Computed values

When TlDy in Pm-3m is calculated with DFT (r2SCAN) (remark: metallic, and in good metals electrons carry most of the heat), the bulk over shear modulus is 3.15, the longitudinal sound speed is 2.78 km/s, the transverse sound speed is 1.31 km/s, the mean sound speed is 1.48 km/s, the Debye temperature is 147 K and the minimum lattice thermal conductivity is 0.34 W/(m K).
We ran DFT (r2SCAN) on Ga2Mn6ScGe4 in P-6m2 (remark: metallic, and in good metals electrons carry most of the heat) and found that its bulk over shear modulus is 1.18, its longitudinal sound speed is 5.27 km/s, its transverse sound speed is 3.33 km/s, its mean sound speed is 3.66 km/s, its Debye temperature is 443 K and its minimum lattice thermal conductivity is 1.1 W/(m K).
We ran DFT (r2SCAN) on Ga2PtIrCa in P4/nmm (remark: metallic, and in good metals electrons carry most of the heat) and found that its bulk over shear modulus is 3.93, its longitudinal sound speed is 4.01 km/s, its transverse sound speed is 1.75 km/s, its mean sound speed is 1.97 km/s, its Debye temperature is 222 K and its minimum lattice thermal conductivity is 0.60 W/(m K).
We ran DFT (r2SCAN) on SnAgEr in P6_3mc (remark: metallic, and in good metals electrons carry most of the heat) and found that its bulk over shear modulus is 1.76, its longitudinal sound speed is 3.88 km/s, its transverse sound speed is 2.21 km/s, its mean sound speed is 2.46 km/s, its Debye temperature is 256 K and its minimum lattice thermal conductivity is 0.57 W/(m K).